Calculated properties

PdAg2K3Cl9 in P-3m1 | r2SCAN+rVV10 | shortest Pd–Cl bond length: 2.39 Å | shortest Ag–Cl bond length: 2.53 Å | shortest K–Cl bond length: 3.36 Å
Cd2Zn2STe3 in Amm2 | Stillinger-Weber (force field) | bulk modulus K: 57 GPa
V2LaCsO7 in P6_3/mmc | DFT (r2SCAN) | average volume per atom: 22.1 Å³/atom
Nb2Sn2O7 in Cmc2_1 | hybrid DFT (HSE06) | enthalpy of formation: -2.13 eV/atom
Ta2Mo9 in C2/m | DFT (r2SCAN) | bulk modulus K: 262 GPa
hexagonal diamond Si in P63/mmc, -2% biaxial strain in the (11-20) plane | DFT (r2SCAN) | strain energy per atom: 11.75 meV per atom | average in-plane stress (tensile positive): -4.764 GPa
Nb2Ta9MnS6 in Pma2 | r2SCAN+rVV10 | crystallographic density Dx: 11.10 g/cm³ | decomposition energy ΔEd (compound minus competing phases): 91 meV per atom | energy of cohesion: 6.83 eV/atom | Fermi-level density of states: 0.46 per eV per atom
Al4Cu in I4/m | DFT (r2SCAN) | Cu 3d electron count per atom (filled states): 9.7 | copper 3d band centre (filled states only, Fermi level at zero): -3.83 eV | Al 3p electron count per atom (filled states): 2.2 | aluminum 3p band centre (filled states only, Fermi level at zero): -4.56 eV
Zr3HfSe6Te2 in P3m1, -1.5% biaxial strain parallel to (0001) | r2SCAN+D3(BJ) | lowest zone-center optical phonon frequency (negative if imaginary): 15.93 cm^-1
Sm3PrS6 in P2_1/m | r2SCAN+rVV10 shifted to the HSE06 gap (remark: 4f levels left out) | theoretical absorption edge offset above Eg: 0.61 eV | lowest photon energy with direct absorption coefficient α_dir ≥ 10 μm⁻¹: 3.63 eV | coefficient of direct absorption for 589 nm light: 0.052 per μm | ideal solar cell efficiency η (thickness L = 0.5 μm, direct absorption): 10.9 %
C3H6N8 in P-1, at 1 GPa | DD-RSH-CAM | theoretical band-gap energy: 6.99 eV
BaGeS2 in P21/c, holes | HSE06 + SOC | S (300 K, doping 1e+18 cm⁻³): 544 μV/K | S (300 K, doping 1e+19 cm⁻³): 347 μV/K | S (300 K, doping 1e+20 cm⁻³): 158 μV/K | S (300 K, doping 1e+21 cm⁻³): 37 μV/K